DFT-r2SCAN run on chalcopyrite ZnGeP2 (No. 122) finished: large-polaron binding energy for holes = 6 meV, electron polaron binding energy (Fröhlich model) = 6 meV
r²SCAN+U+rVV10 shifted to the HSE06 gap run on Fe(CO3)(O2) (No. 1) finished: refractive index in the long-wavelength limit = 1.95, optical dielectric constant = 3.81, refractive index at 589 nm = 2.06, optical anisotropy Δn in the long-wavelength limit = 0.364, optical anisotropy Δn (589 nm) = 0.463, Vd = 9.0
r²SCAN with HSE06 band edges run on BeSnAsP (I212121), Sn vacancy, in the growth that favours it most finished: formation energy at the VBM for charge state -4 = 8.02 eV
TASK run on iron copper selenide FeCuSe3 (No. 148) finished: calculated energy gap = 0.00 eV
DFT-r2SCAN run on calcium zirconium oxide CaZrO3 (No. 161) (remark: signs depend on the cell's orientation) finished: piezoelectric strain constant d15 = 15.6 pC/N, piezoelectric strain constant d22 = 2.9 pC/N, piezoelectric strain constant d31 = -2.8 pC/N, piezoelectric strain constant d33 = 11.9 pC/N
r²SCAN+U run on YCrWO6 (Pna21) finished: conduction-band effective mass = 1.60 m_0
DFT-r2SCAN run on Sr3BiO5 (Pm) finished: mean atomic volume = 17.2 Å³ per atom
r²SCAN with HSE06 band edges run on calcium gallium sulfide CaGa2S4 (No. 70), Si(Ga), Wyck. 32h, x/a = 0.12, y/b = 0.26, z/c = 0.75 finished: no. of unpaired electrons for defect charge +1 = 0.00, no. of unpaired electrons for defect charge 0 = 1, no. of unpaired electrons for defect charge -1 = 0.00
AM05 run on barium gallium oxide Ba2Ga2O5 (No. 12) (remark: doubtful) finished: harmonic average of the effective mass of holes over crystal directions = 1.308 m_0
HSE12s run on intermetallic CaCu2Zn2 (No. 139) finished: lowest zone-centre optic mode frequency (negative when imaginary) = 81.25 cm⁻¹
DFT-r2SCAN run on intermetallic La3Ru2 (No. 167) (remark: metallic, and in good metals electrons carry most of the heat) finished: Pugh's ratio B/G = 3.09, longitudinal sound velocity = 2.89 km s⁻¹, transverse speed of sound = 1.37 km s⁻¹, vm = 1.54 km s⁻¹, Debye temperature (ΘD) = 150 K, lower limit of lattice thermal conductivity = 0.34 W/m-K
r²SCAN+U run on magnesium nickel oxide Mg2NiO3 (No. 71), evaluated at temperature T = 300 K finished: phonon frequency below which 50% of the heat is carried = 85 cm⁻¹, phonon frequency below which 90% of the heat is carried = 316 cm⁻¹
r²SCAN+rVV10 with HSE06 band edges run on strontium indium phosphide Sr3In2P4 (No. 58), Sr(In) finished: transition level ε(−/0) measured from the VBM = 0.02 eV, transition level ε(−/0) measured down from the CBM = 1.31 eV
DFT-r2SCAN run on BiGa3O6 (C2/c) finished: net magnetic moment μ = 0.00 Bohr magnetons per atom
DFT-r2SCAN run on intermetallic La5YIn6 (No. 71) finished: DOS(EF) = 0.44 per eV per atom
vdW-DF2 run on ordered MgGa4.5Al0.5 (No. 123), neutral V(Ga) (site 1 of 4), supercell size: 24 atoms, reference: pure elements (remark: doubtful: it includes the strain energy of another functional's geometry) finished: formation energy = -1.12 eV
SOGGA run on calcium aluminum tin oxide Ca6AlSnO2 (No. 225), +1.5% isotropic strain within the (001) plane finished: average DOS within approximately ±0.2 eV of the Fermi level = 0.553 states/eV per atom, ΔE vs. the undeformed cell = 1.940 meV per atom, avg. in-plane stress (+ = tension) = 1.021 GPa
EAM (force field) run on Pt3Au8 (C2/m) finished: mean atomic volume = 16.3 Å³ per atom
r²SCAN with HSE06's shift run on amorphous Si0.73H0.27 (1.936 g/cc) (remark: a learned potential made the glass; this method failed a lab check: refractive index) finished: refractive index at 633 nm = 3.479
r²SCAN+U run on strontium lutetium tungsten oxide Sr2LuWO6 (No. 12) finished: calculated minimum vertical gap between the valence and conduction bands = 1.35 eV, calculated electronic band gap Eg with SOC included = 1.26 eV
DFT-r2SCAN run on intermetallic Ag4AlSn (No. 123) finished: EFG tensor eigenvalue Vzz for Al = 0.09 ×10²¹ V/m², EFG asymmetry parameter η at the Al site = 0.00, absolute value of eQV_zz/h at the aluminum nucleus = 0.325 MHz, highest nuclear quadrupole resonance frequency of aluminum = 0.097 MHz, EFG tensor eigenvalue Vzz for Sn = -3.14 ×10²¹ V/m², EFG asymmetry parameter η at the Sn site = 0.00
r²SCAN+rVV10 run on Ca6PoSe5 (C2/m) finished: ΔE(VB1–VB2) = 0.00 eV
DFT-r2SCAN run on NbFe4Sn (F-43m) finished: elastic tensor component C11 = 249 GPa, elastic tensor component C12 = 117 GPa, elastic tensor component C44 = 97.7 GPa
DFT-r2SCAN run on intermetallic VPd3Au12 (No. 123) finished: calculated energy gap = 0.00 eV